First-principles data

CaLa$_{7}$Mn$_{8}$O$_{24}$ (space group Pm-3m, no. 221) / HSE / calculated spin-resolved band gap (one channel): 4.72 eV
Pr$_{2}$SnI$_{2}$ (space group P-3m1, no. 164) / r2SCAN+rVV10 shifted to the HSE06 gap / static refractive index n(0): 4.02 / high-frequency dielectric constant: 16.2 / optical constant n at 589 nm: 2.19 / zero-frequency electronic birefringence Δn(0): 1.458 / birefringence at a wavelength of 589 nm: 1.493 / direct absorption edge (α = 1 μm⁻¹): 0.57 eV
PtCoSi (space group P4/nmm, no. 129) / MACE-MPA-0 (machine-learned potential) / frequency of the lowest Γ-point optical mode (negative values denote imaginary frequencies): 77.75 cm^-1
B$_{2}$Cl$_{3}$I$_{3}$ (space group P-6, no. 174), at p = 0.5 GPa / optPBE-vdW / calculated lowest direct bandgap: 2.742 eV
BaSrCd$_{2}$O$_{2}$S$_{2}$ (space group P3m1, no. 156) / MACE-MPA-0 (machine-learned potential) / frequency of the lowest Γ-point optical mode (negative values denote imaginary frequencies): 38.85 cm^-1
Sr$_{3}$GeH$_{2}$ (space group Cmcm, no. 63) / r2SCAN+rVV10 / ΔE(VB1–VB2): 0.03 eV
Li$_{2}$BaPu$_{2}$O$_{7}$ (space group I4/mmm, no. 139) / r²SCAN / m*$_{DOS}$ (electrons): 9.4 m0 / effective density of states at the conduction band edge at 300 K: 7.3e+20 cm^-3 / energy of the next same-spin conduction band above the lowest conduction band: 0.09 eV / hole effective mass m$_{p}$*: 6.7 m0 / hole DOS mass m$_{dh}$: 10 m0 / N$_{V}$ (300 K): 8.2e+20 cm^-3
ThRh (space group Cmcm) / r²SCAN / mean Bader charge on thorium atoms: 1.53 e / mean Bader charge on rhodium atoms: -1.53 e
Ba$_{2}$Zn$_{3}$As$_{2}$O$_{2}$ (space group I4/mmm, no. 139) / r2SCAN with spin–orbit coupling (remark: The undoped crystal's own electrons and holes change the coefficient by 10 μV/K or more up to 10¹⁸ per cm³ at 600 K and up to 10¹⁹ at 900 K, and the second set's often at heavier doping and lower temperature too. Those values, of which some even have their sign reversed, hang on the gap, and on giving electrons and holes the same relaxation time. r2SCAN usually makes a gap too narrow. HSE06 gives these bands a gap of 0.96 eV) / Seebeck tensor component S$_{aa}$ at 300 K without doping: -323 μV/K / Seebeck tensor component S$_{aa}$ at 600 K without doping: -228 μV/K / Seebeck tensor component S$_{aa}$ at 900 K without doping: -165 μV/K / intrinsic Seebeck coefficient along the c axis at 300 K: -552 μV/K / intrinsic Seebeck coefficient along the c axis at 600 K: -483 μV/K / intrinsic Seebeck coefficient along the c axis at 900 K: -405 μV/K
PtAuGa2 (space group P-3m1), Ag substituting for Au, 1 in 9 / HSE / DOS within ~0.4 eV of E$_{F}$: 0.313 states/eV per atom
SrSn (space group Cmcm) / r²SCAN / bulk modulus B$_{0}$: 36 GPa
Rh$_{4}$Ni$_{5}$, thin film exposing the (100) face, t$_{film}$ ≈ 8 Å, surface ∥ parent {110}_cubic, outermost Ni → Fe / HSE (remark: doubtful) / workfunction: 4.01 eV
trigonal CaZn$_{2}$P$_{2}$(0001) covered by cubic Si(111) / r2SCAN+rVV10 with HSE06 band edges / valence band offset (Si relative to CaZn$_{2}$P$_{2}$): -0.365 eV / conduction band offset (Si relative to CaZn$_{2}$P$_{2}$): -0.746 eV
In2(CN2)3 (space group R-3c), interstitial N / r2SCAN with HSE06 band edges (remark: further charges may be stable) / ZPL energy for hole capture by the -1 charge state: 2.11 eV / structural relaxation energy after a defect of charge -1 captures a hole: 0.94 eV / average phonon energy for hole capture in charge state -1: 95 meV / lower limit on the Huang–Rhys factor for hole capture by a center of charge -1: 9.9 / classical barrier ΔE$_{b}$ for non-radiative hole capture in the -1 charge state: 0.36 eV / PL band maximum ħω_max for radiative capture of a VBM hole in charge state -1: 1.17 eV
β-Ga$_{2}$O$_{3}$(001)–Hf$_{2}$Ni interface / r2SCAN with HSE06 band edges (remark: this method failed its lab check) / barrier height Φ$_{Bn}$: -0.10 eV / barrier height Φ$_{Bp}$: 4.28 eV
AuI (space group C2/m) / LDA / calculated lowest direct bandgap: 1.408 eV